Computed values

| Compound | Space group | Case | Theory | Remark | Result |
|---|---|---|---|---|---|
| LiAgF4 | I4/mcm | - | r2SCAN+rVV10 | - | formation energy -1.88 eV per atom |
| WC-type HfS | P-6m2, #187 | - | DFT (PBEsol) | - | density of states within about 0.2 eV of the Fermi level 0.065 states/eV per atom; shear modulus (Hill average) 103.3 GPa; Young's modulus (Hill average) 257.2 GPa; elastic constant C11 254.9 GPa; elastic constant C12 105.4 GPa; elastic constant C13 123.3 GPa |
| Sr4FeSe5 | P4/nmm | - | r2SCAN meta-GGA | - | formation energy -1.92 eV per atom |
| fluorite-type PtSn2 | Fm-3m | -1.5% uniaxial strain along [111] | DFT (PBE) | - | computed band gap 0.00 eV |
| PtSbS | P213 | - | r2SCAN meta-GGA | - | formation energy -0.46 eV per atom |
| Cl2 Hf2 O11 Te4 | P-1, #2 | - | r2SCAN+rVV10 | without LO-TO splitting | highest zone-center phonon frequency 939 cm⁻¹ |
| Pd1 Ru3 | Pm-3m, #221 | - | PW91 | - | density of states within about 0.4 eV of the Fermi level 1.209 states/eV per atom |
| C3 Cr2 Y2 | C2/m, #12 | - | r2SCAN meta-GGA | - | density 5.59 g/cm³; cohesive energy 5.78 eV/atom; states at Fermi level 0.408 per eV per atom |
| Cu1 K1 P1 | P63/mmc, #194 | - | r2SCAN+rVV10 | - | density 3.33 g/cm³; energy above competing phases 93 meV/atom; cohesive energy 3.18 eV/atom; states at Fermi level 0.65 per eV per atom |
| Ba1 Se3 | P-421m, #113 | - | DFT-LDA | - | hole mass (harmonic mean over directions) 0.665 m_e |
| InGaB2N4 | I-4 | - | PET-OMAD-S (machine-learned potential) | - | volume 8.9 Å³ per atom |
| chalcopyrite LiInTe2 | - | - | DFT (PBEsol) | - | formation energy -0.58 eV per atom |